Ti5Pt3 (space group Im-3m); GGA-PBEsol; conventional cell volume: 244.6 Å³; number of atoms in the cell: 16
F$_{6}$NaRbZr (space group P3m1, trigonal); GGA-PBEsol; conventional cell volume (Z = 1): 148.1 Å³
VRu2Zn (space group Fm-3m); r²SCAN; conventional cell volume: 211.9 Å³; number of atoms in the cell: 16
BiPtS (space group P213); r2SCAN+rVV10; conventional cell volume: 253.3 Å³; number of formula units Z: 4; volume per atom: 21.11 Å³
AlAuP$_{2}$Pt$_{10}$ (space group Pmmm, orthorhombic); MACE-MPA-0 (machine-learned potential); conventional cell volume: 217.4 Å³; number of formula units Z: 1; volume per atom: 15.53 Å³
CuAl2-type BCr$_{2}$; PET-OMat-S (machine-learned potential); conventional cell volume (Z = 4): 113.0 Å³
L12 Cu$_{3}$Pt; GGA-PBEsol; conventional cell volume (Z = 1): 49.16 Å³
Lu$_{3}$S$_{8}$Y (space group P1, triclinic); r2SCAN+rVV10; conventional cell volume (Z = 1): 260.1 Å³; volume per atom: 21.67 Å³
GaGe$_{3}$Ru$_{4}$ (space group Im$\bar{3}$m, cubic); r2SCAN+rVV10; conventional cell volume (Z = 2): 214.7 Å³; volume per atom: 13.42 Å³
F$_{2}$Sr (space group Pnma, orthorhombic); SevenNet-l3i5 (machine-learned potential); conventional cell volume (Z = 4): 185.1 Å³; volume per atom: 15.42 Å³
Ta3SnO6 (space group P63/mcm); MACE-MPA-0 (machine-learned potential); conventional cell volume: 289.2 Å³; number of atoms in the cell: 20; volume per atom: 14.46 Å³
AlPd$_{5}$Sc$_{2}$ (space group Pbam, orthorhombic); r²SCAN; conventional cell volume: 252.3 Å³; number of formula units Z: 2; volume per atom: 15.77 Å³
N$_{2}$Ta$_{2}$Zr (space group R$\bar{3}$m, rhombohedral); GGA-PBEsol; conventional cell volume (hexagonal axes): 189.1 Å³; number of formula units Z: 3
HgO$_{6}$Zn$_{5}$ (space group C2/m, monoclinic); SevenNet-l3i5 (machine-learned potential); conventional cell volume: 265.8 Å³; number of formula units Z: 2
As$_{2}$CaNi$_{2}$ (space group I4/mmm, tetragonal); DFT-LDA; conventional cell volume: 154.4 Å³; number of formula units Z: 2; volume per atom: 15.44 Å³
Cd$_{3}$Hg$_{2}$SeTe$_{4}$ (space group Cm, monoclinic); PET-MAD-S 1.6 (machine-learned potential); conventional cell volume: 681.3 Å³; number of formula units Z: 2
Ga$_{4}$In$_{2}$S$_{5}$Se (space group Cm, monoclinic); SevenNet-l3i5+D3(BJ) (machine-learned potential); conventional cell volume: 571.3 Å³; number of atoms in the cell: 24
P$_{2}$PbSn$_{2}$ (space group P$\bar{4}$m2, tetragonal); PET-MAD-S 1.6 (machine-learned potential); conventional cell volume: 125.8 Å³; number of formula units Z: 1
Hf$_{3}$PtSb$_{2}$Zr$_{3}$ (space group P$\bar{6}$2m, hexagonal); GGA-PBEsol; conventional cell volume (9 atoms): 189.0 Å³
Bi$_{2}$O$_{7}$Zr$_{2}$ (space group Fd$\bar{3}$m, cubic); r²SCAN; conventional cell volume (Z = 8): 1233 Å³
Cu$_{7}$Ti$_{2}$ (space group Fmmm, orthorhombic); r²SCAN; conventional cell volume: 455.1 Å³; number of atoms in the cell: 36
SrY$_{5}$Zn$_{6}$ (space group Cmmm, orthorhombic); r²SCAN; conventional cell volume: 564.0 Å³; number of atoms in the cell: 24
LuO$_{4}$Ta (space group Cmc2$_{1}$, orthorhombic); PET-MAD-S 1.6+D3(BJ) (machine-learned potential); conventional cell volume (Z = 4): 305.7 Å³
HfO$_{8}$SiSn$_{2}$ (space group Pm, monoclinic); GGA-PBEsol; conventional cell volume (12 atoms): 133.8 Å³